MoICl3 [Cc] by r²SCAN+U+rVV10 → DOS at EF 0.13 per eV per atom
Sc4FeRh5 [P4/mmm] by r2SCAN meta-GGA → DOS at EF 0.33 per eV per atom
Mo₂BC [#63] by r2SCAN meta-GGA → DOS at EF 0.36 per eV per atom
Co₅Ni [#38] by r2SCAN meta-GGA → DOS at EF 0.77 per eV per atom
Ba₂PtSbN [#123] by r²SCAN+rVV10 → DOS at EF 0.26 per eV per atom
Ag4Zn5Ga2 [C2/m] by r2SCAN meta-GGA → DOS at EF 0.24 per eV per atom
SrFe₄Al₈ [#139] by r2SCAN meta-GGA → DOS at EF 0.48 per eV per atom
Zr₂Ni₂Cu [#71] by r2SCAN meta-GGA → DOS at EF 0.75 per eV per atom
HfNb3Fe8 [P3m1] by r2SCAN meta-GGA → DOS at EF 0.80 per eV per atom
Y₂RuIr₃P₄ [#115] by r2SCAN meta-GGA → DOS at EF 0.35 per eV per atom
SrNi₂Ge [#194] by r2SCAN meta-GGA → DOS at EF 0.55 per eV per atom
SrMnIrSi₂ [#119] by r2SCAN meta-GGA → DOS at EF 0.36 per eV per atom
HfTaMo₂ [#123] by r2SCAN meta-GGA → DOS at EF 1.23 per eV per atom
V₈Ga [#139] by r2SCAN meta-GGA → DOS at EF 0.98 per eV per atom
Sc₂Mg₅In [#38] by r2SCAN meta-GGA → DOS at EF 0.58 per eV per atom
VPd6Ga [P4/mmm] by r2SCAN meta-GGA → DOS at EF 0.60 per eV per atom
ScAg₂Zn₂ [#8] by r2SCAN meta-GGA → DOS at EF 0.29 per eV per atom
Sc₄CoRh₃ [#123] by r2SCAN meta-GGA → DOS at EF 0.29 per eV per atom
CaYPd₄ [#216] by r2SCAN meta-GGA → DOS at EF 0.60 per eV per atom
BaAg5In7 [Imm2] by r2SCAN meta-GGA → DOS at EF 0.30 per eV per atom
LaCu₂InGe [#129] by r2SCAN meta-GGA → DOS at EF 0.38 per eV per atom
TaCr [#194] by r2SCAN meta-GGA → DOS at EF 0.61 per eV per atom
V₄Al₄₁ [#216] by r2SCAN meta-GGA → DOS at EF 0.39 per eV per atom
CaAg4Ga [F-43m] by r2SCAN meta-GGA → DOS at EF 0.41 per eV per atom